Ag16BiAl7B8Se32 in #1; r²SCANh; conventional cell volume: 1409 Å³; number of formula units Z: 1
Li5Ir2AlSi2 in #166; r2SCAN; volume of the conventional unit cell (hexagonal axes): 427.8 Å³; number of formula units Z: 3
Ca2Pd5Cu2Ag in #127; r2SCAN; unit cell volume (Z = 2): 340.0 Å³
Cs2NaAgF6 in Fm-3m; r2SCAN; cell volume: 689.3 Å³; number of formula units Z: 4; volume per atom: 17.23 Å³
TiMoN2 in #187; PBEsol; volume of the conventional unit cell (4 atoms): 38.63 Å³
hcp Co in #194; PBE; unit cell volume (2 atoms): 21.65 Å³
C15H15ClO6 in #4; r²SCAN+rVV10; unit-cell volume: 718.5 Å³; number of formula units Z: 2
Li2Be2PBi in #99; PBEsol; unit cell volume: 94.43 Å³; number of formula units Z: 1; volume per atom: 15.74 Å³
Ba2YV3O11 in P21/c; r²SCAN+U; cell volume: 1027 Å³; number of atoms in the cell: 68
BaAu2Bi2 in #11; HSE06; conventional cell volume: 288.2 Å³; number of formula units Z: 2
La2W4Pb2SiGeC2 in #107; HISS; cell volume V: 436.2 Å³; number of atoms in the cell: 24
Au2Cd in Immm; r2SCAN; unit-cell volume: 109.8 Å³; number of formula units Z: 2
PtHgPb in Imma; LDA; unit-cell volume: 255.7 Å³; number of atoms in the cell: 12; volume per atom: 21.31 Å³
Mg2Cu in #180; SevenNet-l3i5 (machine-learned potential); unit cell volume (18 atoms): 325.8 Å³; volume per atom: 18.10 Å³
NaC8 in #191; r2SCAN; volume of the unit cell (9 atoms): 95.94 Å³
GaAl7N4As4 in #160; PBEsol; unit cell volume (hexagonal axes): 763.3 Å³; number of formula units Z: 3; volume per atom: 15.90 Å³
W3Ni in #221; PBEsol; unit cell volume: 57.68 Å³; number of formula units Z: 1; volume per atom: 14.42 Å³
Ruddlesden-Popper Sr2TiO4 in #139; rVV10; cell volume (14 atoms): 195.4 Å³; volume per atom: 13.96 Å³
VCo7 in P-6m2; r2SCAN (remark: doubtful); volume of the unit cell: 86.76 Å³; number of atoms in the cell: 8; volume per atom: 10.85 Å³
Zr6Co2C5N in Pmmm; PBEsol; conventional cell volume: 352.8 Å³; number of formula units Z: 2
La2TiAlS6 in #123; PBE; unit-cell volume: 207.7 Å³; number of formula units Z: 1
TiNb2V in #216; MACE-MPA-0 (machine-learned potential); unit cell volume (Z = 4): 267.9 Å³; volume per atom: 16.75 Å³
W2MnB2 in #127; r2SCAN; volume of the unit cell (10 atoms): 106.1 Å³; volume per atom: 10.61 Å³
Ti2NbN3 in C2/m; PBEsol; conventional cell volume (24 atoms): 233.1 Å³
LiLaSe2 in R-3m; r2SCAN; unit cell volume (hexagonal axes, Z = 3): 313.4 Å³
FrRbMnF6 in #216; PBEsol; conventional cell volume: 691.8 Å³; number of atoms in the cell: 36
rhombohedral LaCuO3; r2SCAN; conventional cell volume (hexagonal axes, 30 atoms): 344.4 Å³
Rh3Te4 in #12; r²SCAN+rVV10; cell volume (42 atoms): 944.2 Å³; volume per atom: 22.48 Å³
HgBe2Zn2STe4 in #1; r2SCAN; conventional cell volume: 503.6 Å³; number of atoms in the cell: 20
NbGe5 in #2; r2SCAN; conventional cell volume (72 atoms): 1430 Å³
HfRhSiP in #129; PBEsol; volume of the conventional unit cell: 121.7 Å³; number of formula units Z: 2
Y3Rh2Pt in #123; HSE06; cell volume V (Z = 1): 121.5 Å³